rVV10 predicts that the calcium manganese iodide Ca<sub>2</sub>MnI<sub>6</sub> in #162 (remark: another spin order may be lower) has a total magnetic moment per formula unit of 5.00 μB.

HSE06 predicts that IrCo<sub>5</sub> intermetallic in #8 (remark: another spin order may be lower) has a total spin moment of 10.52 μB per formula unit.

r2SCAN gives the barium cobalt niobium oxide Ba<sub>4</sub>CoNb<sub>3</sub>O<sub>12</sub> in #166 (remark: the magnetic order is undecided) a net moment per formula unit of 0.48 μB.

r²SCAN+U+rVV10 gives the calcium silver molybdenum chloride CaAgMoCl<sub>6</sub> in #163 a magnetic moment per formula unit of 3.00 μB.

PBEsol predicts that IrCoIn2 in P4/mmm (remark: another spin order may be lower) has a magnetic moment per formula unit of 0.54 μB.

LDA predicts that C15 LaRu<sub>2</sub> has a magnetic moment of 0.00 μB per formula unit.

PBEsol+SOC gives CoPd<sub>3</sub> intermetallic in #123 a total spin moment of 2.85 μB per formula unit.

r²SCAN+rVV10 predicts that the copper platinum sulfide CuPtS<sub>2</sub> in #12 has a magnetic moment of 0.00 μB/formula unit.

r²SCAN+U gives the thallium indium plutonium bromide Tl<sub>2</sub>InPuBr<sub>6</sub> in #14 a net magnetisation of 5.0 μB per formula unit.

r²SCAN+rVV10 gives As<sub>2</sub>TeSe<sub>2</sub> in #14 a magnetic moment of 0.00 μB per formula unit.

PBEsol gives In<sub>3</sub>Al<sub>3</sub>SiS<sub>8</sub> in #16 a magnetic moment of 0.00 μB/formula unit.

LAK gives potassium hexafluoromolybdate(III) in #225 a magnetic moment of 3.0 μB per formula unit.

r2SCAN predicts that the calcium lanthanum carbide CaLa<sub>3</sub>C<sub>6</sub> in #161 has a net magnetic moment of 0.00 μB/formula unit.

PBE predicts that Eu2CoSi3 in Fmmm has a magnetic moment of 12.89 μB/formula unit.

r2SCAN gives the magnesium manganese aluminum oxide MgMnAlO<sub>4</sub> in #74 a total magnetic moment of 0.00 μB/formula unit.

r2SCAN predicts that Sr2MnFeO6 in C2/m has a total magnetic moment of 0.00 μB per formula unit.

r²SCAN+rVV10 predicts that Ag<sub>2</sub>HfGeO<sub>5</sub> in #62 has a magnetic moment of 0.00 μB per formula unit.

HSE06 gives CoCu<sub>2</sub> intermetallic in #10 (remark: another spin order may be lower) a total magnetic moment per formula unit of 2.10 μB.

r²SCAN+rVV10 predicts that 4H-tin(IV) sulfide has a net magnetic moment of 0.00 μB/formula unit.

HSE06 predicts that Nb<sub>2</sub>FeNi<sub>9</sub> intermetallic in #123 has a total magnetic moment per formula unit of 6.08 μB.

r²SCAN+rVV10 gives the palladium hafnium selenide PdHf<sub>2</sub>Se<sub>6</sub> in #12 a total spin moment per formula unit of 0.00 μB.

r2SCAN gives KSr<sub>2</sub>Hg<sub>2</sub>V<sub>3</sub>O<sub>12</sub> in #142 a total spin moment per formula unit of 0.00 μB.

r2SCAN predicts that the hafnium aluminum carbide Hf<sub>2</sub>Al<sub>4</sub>C<sub>5</sub> in #166 has a total magnetic moment per formula unit of 0.00 Bohr magnetons.

r2SCAN gives the lithium magnesium aluminum hydride LiMgAlH<sub>6</sub> in #4 a total magnetic moment of 0.00 μB/formula unit.

OFR2 gives VCu<sub>5</sub> intermetallic in #65 (remark: another spin order may be lower) a total magnetic moment of 2.34 μB per formula unit.

r2SCAN gives Cr2Te2O7 in Imma (remark: another spin order may be lower) a net moment of 8.00 μB/formula unit.

r²SCAN+rVV10 predicts that the rubidium tin antimonide RbSnSb in #186 has a total spin moment of 0.00 μB per formula unit.

HSE06 gives the molybdenum chromium antimonide MoCrSb<sub>4</sub> in #8 a total spin moment of 0.00 μB per formula unit.

r2SCAN gives the niobium ruthenium boride Nb<sub>2</sub>RuB<sub>2</sub> in #128 a total magnetic moment of 0.00 μB per formula unit.

r2SCAN gives Mg6Ti9N16 in C2/m a net magnetic moment of 0.00 μB per formula unit.

PBE gives FeCoNi<sub>6</sub> intermetallic in #123 a magnetic moment of 8.41 μB per formula unit.

r2SCAN predicts that LiSi<sub>5</sub>BO<sub>12</sub> in #20 has a magnetic moment per formula unit of 0.00 μB.